[r2SCAN] Pd13Zn3 [Amm2]: average net Bader charge per Pd atom = -0.13 e, average net Bader charge per Zn atom = 0.57 e
[r²SCAN+U and HSE06] rhombohedral iron(III) fluoride [R-3c]: strongest infrared line wavenumber = 505 cm⁻¹, I_IR of the strongest band = 741 km/mol, total IR intensity = 1819 km/mol, frequency of the highest polar LO mode = 673 cm⁻¹
[r²SCAN+rVV10] Au5Bi6 [C2/m]: CIELAB lightness = 88, CIE a* = 1, CIE 1976 b* coordinate = 1, C*_ab = 1
[r2SCAN] Li3CaCrN3 [R-3]: Weiss temperature = 661 K